DFT results

1. Co1 Mo1 Ru6 [Cmm2, #35]: MACE-MPA-0 (machine-learned potential) Voigt–Reuss–Hill shear modulus 165.2 GPa, isotropic Young's modulus in the Voigt–Reuss–Hill (VRH) scheme 421.9 GPa, Hill-averaged Poisson ratio 0.277, polycrystalline longitudinal sound velocity 6.836 km s⁻¹, polycrystalline transverse sound velocity 3.798 km s⁻¹, ΘD (elastic) 525.1 K
2. Br1 Cl5 Mn1 Rb2 [I4mm, #107]: SCAN+rVV10 (remark: doubtful) directionally averaged hole effective mass (harmonic mean) 1.476 mₑ
3. ScZnCrO4 [Imma], neutral Sc-on-Zn antisite, 28-atom cell, from the pure elements: r2SCAN+rVV10 E_f -2.80 eV
4. Pt2 Se6 Sn1 [P-31m, #162], 2D sheet, 2 ML: LDA electron band mass 0.78 mₑ